{"compound": "C6H13N15O5", "space_group": "P-1, no. 2", "method": "r²SCAN+rVV10", "number of electrons in occupied 2p states per C atom": 2.1, "C 2p-band center vs. VBM (occupied states) [eV]": -6.54, "number of electrons in occupied 1s states per H atom": 0.5, "H 1s-band center vs. VBM (occupied states) [eV]": -7.55, "number of electrons in occupied 2p states per O atom": 4.6, "O 2p-band center vs. VBM (occupied states) [eV]": -3.30}
{"compound": "Ag(001)/ZnF2(110) (rutile structure) stack", "method": "r²SCAN+rVV10", "remark": "this method failed a lab check: a work of adhesion's change between two substrates", "ideal work of separation [J/m^2]": 0.61, "interfacial work of adhesion (bounded above by 2γ of the metal) [J/m^2]": 0.61, "angle of contact [degrees]": 122}
{"compound": "BaAsTeO6", "space_group": "P312", "method": "DFT-r2SCAN", "CIE 1976 lightness": 42, "redness (a*)": -4, "b* (CIELAB color)": -2, "metric chroma C*ab": 4}
{"compound": "BaLa4Ti4O15", "space_group": "P-3c1", "method": "DFT-r2SCAN", "in-plane (ab) electron effective mass [m_0]": 1.9}
{"compound": "TaZrSe4", "space_group": "P2/m, no. 10", "method": "r²SCAN+rVV10", "unscreened Drude plasma energy [eV]": 3.40, "minimum Drude plasma frequency over polarization directions [eV]": 1.12, "ħω of the lowest plasmon [eV]": 19.86, "αs (opaque sample) [%]": 61, "light transmittance τv of a 10 nm layer [%]": 48, "spectral extent of optical hyperbolicity [eV]": 0.50}
{"compound": "Hf2N2O (100) surface", "space_group": "C2/m, no. 12", "system": "thickness t = 11.1 Å", "method": "DFT-PBEsol", "specific surface energy [J/m^2]": 1.77}
{"compound": "silicon", "system": "Sn on a lattice site (SnSi), defect formation energy minimized over growth conditions", "method": "r²SCAN with HSE06 band edges", "formation energy in the 0 charge state with the Fermi level at the valence band maximum [eV]": 0.66}
{"compound": "SrLaPdAu", "space_group": "Amm2", "method": "DFT-r2SCAN", "g(EF) [per eV per atom]": 0.71}
{"compound": "NpAgRbCl6", "space_group": "P-31c, no. 163", "method": "r²SCAN+U", "computed direct band gap [eV]": 1.65, "computed band gap with SOC [eV]": 1.61}
{"compound": "Ga3NiCo2", "space_group": "P-3m1, no. 164", "method": "DFT-r2SCAN", "g(EF) [per eV per atom]": 0.26}
{"compound": "CoW2B2", "space_group": "Immm, no. 71", "method": "DFT-r2SCAN", "shear modulus [GPa]": 228, "Young's modulus [GPa]": 564, "lateral contraction ratio ν": 0.24, "crystallographic density Dx [g/cc]": 14.7, "B [GPa]": 359, "universal elastic anisotropy (AU)": 0.13}
{"compound": "Ta2Cu3Tl3S8", "space_group": "C2, no. 5", "system": "Cu-on-Ta antisite defect (CuTa), defect formation energy minimized over growth conditions", "method": "r²SCAN+rVV10 with HSE06 band edges", "formation energy in the -3 charge state with the Fermi level at the valence band maximum [eV]": 5.32, "formation energy in the -4 charge state with the Fermi level at the valence band maximum [eV]": 7.23}
{"compound": "Mn3O4F2", "space_group": "Cm, no. 8", "method": "DFT-HSE06", "maximum absolute local magnetic moment on Mn (atomic-sphere integration) [Bohr magnetons]": 3.35}
{"compound": "ZnYAsO", "space_group": "P4/nmm, no. 129", "method": "HSE06+SOC", "ni(900 K) [per cm³]": 2.8e+15}
{"compound": "barium hydroxide", "space_group": "P21/c, no. 14", "system": "holes", "method": "r²SCAN+SOC", "remark": "The holes are so heavy that they may hop rather than move in bands, which the calculation assumes", "S at carrier concentration 1e+18 cm⁻³ and T = 900 K [μV/K]": 831, "S at carrier concentration 1e+19 cm⁻³ and T = 900 K [μV/K]": 632, "S at carrier concentration 1e+20 cm⁻³ and T = 900 K [μV/K]": 434, "S at carrier concentration 1e+21 cm⁻³ and T = 900 K [μV/K]": 240}
{"compound": "ZnRu2Hf", "space_group": "P4/mmm, no. 123", "method": "DFT-r2SCAN", "saturation magnetisation μ_0M_s [T]": 0.12, "DOS spin polarization at EF [%]": -36}
{"compound": "MoMg2O4", "space_group": "P4122, no. 91", "method": "DFT-HSE06", "maximum absolute local magnetic moment on Mo (atomic-sphere integration) [Bohr magnetons]": 1.04}
{"compound": "PuKRb2F6", "space_group": "P21/c, no. 14", "method": "r²SCAN+U", "number of electrons in occupied 5f states per Pu atom": 5.2, "Pu 5f-band center vs. VBM (occupied states) [eV]": -0.37, "number of electrons in occupied 2p states per F atom": 5.6, "F 2p-band center vs. VBM (occupied states) [eV]": -5.01}
{"compound": "Pd3Mn2 (110) surface", "space_group": "I4/mmm, no. 139", "method": "DFT-r2SCAN", "electron work function [eV]": 4.41}
{"compound": "germanium phosphide", "space_group": "R-3m, no. 166", "system": "sheet, 1L", "method": "r²SCAN+D3(BJ)", "energy of cleavage [J/m^2]": 0.32}
{"compound": "AgCu2PSe4", "space_group": "Pmn21", "system": "temperature: 600, bands: hse06, carriers: holes, doping: 19", "method": "AMSET without the carriers' screening of phonons (r²SCAN's bands fitted to HSE06's, with spin-orbit coupling)", "p-type Seebeck coefficient S (10¹⁹ cm⁻³, 600 K, AMSET) [μV/K]": 415, "peak thermoelectric power factor (PF) for holes calculated with AMSET at 600 K [μW/(cm K²)]": 16.7, "doping-optimised p-type AMSET power factor along the most favourable axis at 600 K [μW/(cm K²)]": 21.4, "best-to-worst-axis S²σ ratio at 600 K from AMSET, at the hole concentration that maximises the best-axis S²σ": 1.7, "maximum p-type thermoelectric figure of merit at 600 K (assumed κL)": 0.73}
{"compound": "SnRbAs", "space_group": "P3m1, no. 156", "method": "r²SCAN+SOC", "spin splitting ΔEVB [meV]": 61, "conduction-electron spin splitting [meV]": 18, "conduction-band spin-splitting coefficient α [eV Å]": 0.75}
{"compound": "Nb2ZrZnO8", "space_group": "P2, no. 3", "system": "electrons", "method": "HSE06+SOC", "S at carrier concentration 1e+18 cm⁻³ and T = 300 K [μV/K]": -676, "S at carrier concentration 1e+19 cm⁻³ and T = 300 K [μV/K]": -478, "S at carrier concentration 1e+20 cm⁻³ and T = 300 K [μV/K]": -284, "S at carrier concentration 1e+21 cm⁻³ and T = 300 K [μV/K]": -119}
{"compound": "double perovskite NbYbSr2O6", "method": "DFT-r2SCAN", "mean net atomic charge of Sr from Bader analysis [e]": 1.62, "mean net atomic charge of Yb from Bader analysis [e]": 2.13, "mean net atomic charge of Nb from Bader analysis [e]": 2.86, "mean net atomic charge of O from Bader analysis [e]": -1.37}
{"compound": "tetradymite-type Sb2Te2Se", "system": "interstitial H atom (H_i)", "method": "r²SCAN+rVV10 with HSE06 band edges", "donor level (+/0) above Ev [eV]": 0.34, "donor level (+/0) below Ec [eV]": 0.00}
{"compound": "InRh2Mn", "space_group": "P4/mmm, no. 123", "system": "+2% (001) biaxial strain", "method": "DFT-PBEsol", "computed VBM–CBM gap [eV]": 0.00}
{"compound": "HfNaKS3", "space_group": "C2/m, no. 12", "method": "DFT-r2SCAN", "ΔE_hull [meV/atom]": 10, "cohesive energy Ec [eV atom⁻¹]": 4.58, "crystallographic density Dx [g/cc]": 4.06, "formation energy with SOC [eV atom⁻¹]": -1.724}
{"compound": "TlWOCl4", "space_group": "C2/m", "method": "r²SCAN+U+rVV10", "electron effective mass parallel to the layers [m_0]": 1.1, "n-type DOS effective mass [m_0]": 4.9, "Nc at 300 K [per cm³]": 2.7e+20, "ΔE to next CB (same spin) [eV]": 0.01, "hole effective mass mh* [m_0]": 1.9, "in-plane hole effective mass m*h,∥ [m_0]": 1.8}
{"compound": "MoBaON2", "space_group": "C2221, no. 20", "method": "HSE06+SOC", "undoped Seebeck coefficient at 900 K in the density-of-states scattering model [μV/K]": -938}
{"compound": "AgLuSe2", "space_group": "P212121, no. 19", "method": "DFT-r2SCAN", "conduction-band effective mass [m_0]": 0.80}
{"compound": "Sn2RhBa6", "space_group": "P21/c, no. 14", "method": "DFT-r2SCAN", "ΔHf [eV atom⁻¹]": -0.55}
{"compound": "barium zinc pyrophosphate", "space_group": "P-1, no. 2", "system": "native Ba interstitial (Ba_i)", "method": "DFT-HSE06", "remark": "further charges may be stable", "double donor level (2+/+) above Ev [eV]": 3.44, "double donor level (2+/+) below Ec [eV]": 3.07, "donor level (+/0) above Ev [eV]": 4.45, "donor level (+/0) below Ec [eV]": 2.06}